compound, space group, method, remark, result
USbS, "P4/nmm, tetragonal", DFT-HSE06, -, volume of the unit cell (6 atoms) 148.6 Å³; volume per atom 24.76 Å³
BaSr2Sn3O6, "C2, monoclinic", DFT (LDA), -, cell volume (Z = 2) 400.7 Å³
CoIr3Ge4, "Pm, monoclinic", DFT-HSE06, doubtful: it relaxed to a cell whose proportions differ from the given one's by over 8%, unit cell volume (8 atoms) 116.5 Å³
Ta2ZrSi2C5, "P3m1, trigonal", r²SCAN+SOC, -, unit-cell volume 130.2 Å³; number of atoms in the cell 10
actinium(III) oxide, "Cmcm, orthorhombic", DFT-r2SCAN, -, unit cell volume (Z = 20) 1840 Å³
ZrPtNiSi2, "F222, orthorhombic", DFT-r2SCAN, -, unit cell volume (Z = 4) 296.1 Å³; volume per atom 14.81 Å³
wurtzite magnesium selenide, "P63mc, hexagonal", DFT-PBEsol, -, unit cell volume (Z = 2) 104.6 Å³
scheelite-type silver perrhenate, -, DFT-PBEsol, -, volume of the unit cell 322.9 Å³; number of formula units Z 4; volume per atom 13.45 Å³